Calculations on monoclinic PdMoO4 (space group Pc) with DFT (r2SCAN) yield a unit cell volume of 134.3 Å³, a number of atoms in the cell of 12 and a volume per atom of 11.19 Å³.
Calculations on tetragonal CuMn2ScSe4 (space group P4_2/nmc) with DFT (PBE) yield a conventional cell volume of 444.2 Å³ and a number of formula units Z of 2.
Calculations on HfTiSi4 (space group Pm) with SevenNet-0 (machine-learned potential) yield a conventional cell volume of 93.21 Å³ and a number of atoms in the cell of 6.
With vdW-DF2, we obtain for BaFeSi4O10 (space group P4/ncc) a unit cell volume (Z = 4) of 966.4 Å³ and a volume per atom of 15.10 Å³.
Calculations on TlBiS2 (space group R-3m) with rev-vdW-DF2 yield a unit-cell volume (hexagonal axes, 12 atoms) of 331.2 Å³ and a volume per atom of 27.60 Å³.
Calculations on tetragonal Rb2SnBr2Cl4 (space group I4/mmm) with r²SCAN+rVV10 yield a cell volume (Z = 2) of 534.2 Å³.
Calculations on Pd3Se2 (space group R32) with DFT (PBEsol) yield a volume of the unit cell (hexagonal axes, 15 atoms) of 274.9 Å³.
With MACE-MPA-0 (machine-learned potential), we obtain for orthorhombic Fe5CoAl3Si3 (space group Imm2) a unit cell volume of 258.9 Å³, a number of formula units Z of 2 and a volume per atom of 10.79 Å³.
With DFT (LDA), we obtain for rhombohedral Cs4BeBi2 (space group R-3m) a unit cell volume (hexagonal axes, Z = 3) of 993.4 Å³.
With DFT (PBEsol), we obtain for RuIr2Si6 (space group I4/mmm) a conventional cell volume (Z = 2) of 273.0 Å³.
With DFT (PBEsol), we obtain for Mo3CuAl4 (space group P4/mmm) a volume of the conventional unit cell (Z = 1) of 115.4 Å³.
With r²SCAN+U, we obtain for cubic Sc3WO6 (space group Ia-3) a cell volume V (Z = 8) of 962.4 Å³ and a volume per atom of 12.03 Å³.
Calculations on Li2(HF2)F (space group P-6m2) with DFT (PBE) yield a unit-cell volume of 51.54 Å³, a number of atoms in the cell of 6 and a volume per atom of 8.590 Å³.
Calculations on monoclinic AuSbTe (space group C2/c) with DFT (r2SCAN) yield a volume of the unit cell of 682.3 Å³, a number of atoms in the cell of 24 and a volume per atom of 28.43 Å³.
Calculations on triclinic Na24Er7ScBr48 (space group P-1) with r²SCAN+rVV10 yield a cell volume (80 atoms) of 2253 Å³.
With DFT (r2SCAN), we obtain for cubic Ti4Ta3Mn (space group Im-3m) a unit cell volume of 272.8 Å³ and a number of atoms in the cell of 16.